- K2Fe2Sn3O10 in No. 146: r2SCAN+U conventional cell volume (hexagonal axes) 687.5 Å³, number of atoms in the cell 51
- Ca2NiCoN2 in P42/mnm: DFT-r2SCAN volume of the conventional unit cell (12 atoms) 176.2 Å³
- LiNi2Al in No. 123: DFT (LDA) unit cell volume (Z = 1) 43.16 Å³, volume per atom 10.79 Å³
- ZrPd5 in No. 216: EAM (force field) unit-cell volume (Z = 4) 397.1 Å³
- ZrRu6Ge3Si3 in No. 187: DFT-PBEsol cell volume V (13 atoms) 191.4 Å³, volume per atom 14.72 Å³
- La4Cu3Si3HI in P3m1: DFT-r2SCAN cell volume 266.4 Å³, number of atoms in the cell 12, volume per atom 22.20 Å³
- LaH2 in No. 164: r2SCAN+rVV10 unit cell volume 47.55 Å³, number of formula units Z 1, volume per atom 15.85 Å³
- rhombohedral KNbO3: PET-MAD-S 1.6 (machine-learned potential) volume of the unit cell (hexagonal axes, 15 atoms) 196.4 Å³